Simulation summary

With Boltzmann equation in r²SCAN+U, with Ag's mass set to 300, we obtain for 3R-CoAgO2 (temperature: 300, mass of: Ag, mass: 300.0) a κ_C/(κ_P + κ_C) at room temperature (phonon BTE, r2SCAN+U, mass substitution on one element) of 0.12 %, a τ_4ph⁻¹/τ_tot⁻¹ of heat-carrying modes (300 K, BTE, r²SCAN+U, modified mass for one element) of 9.6 %, a Λ_50 at room temperature (phonon BTE, r2SCAN+U, mass of one element changed) of 92.9 nm, an a-axis lattice thermal conductivity at room temperature (BTE, r2SCAN+U, atomic mass of one element modified) of 99.34 W/(m K), a κ_ph along b (300 K, Peierls–Boltzmann equation, r²SCAN+U, mass substitution on one element) of 99.34 W/(m K) and a c-axis lattice thermal conductivity at room temperature from the Boltzmann transport equation in r2SCAN+U with the atomic mass of one element modified of 37.42 W/(m K).